Computed values

## GaIn2P3 (space group P3m1, No. 156)
MACE-MPA-0 (machine-learned potential) results
unit-cell volume: 298.2 Å³
number of formula units Z: 2
volume per atom: 24.85 Å³

## Cd4STe3 (space group I-42m)
rMS-RPBEl results
cell volume V: 530.3 Å³
number of atoms in the cell: 16

## STeW (space group R3m, No. 160)
MACE-MPA-0+D3(BJ) (machine-learned potential) results
unit cell volume (hexagonal axes, 9 atoms): 182.9 Å³
volume per atom: 20.32 Å³

## AsK7S2 (space group Pnma, No. 62)
HSE06+D3 results
conventional cell volume: 1236 Å³
number of atoms in the cell: 40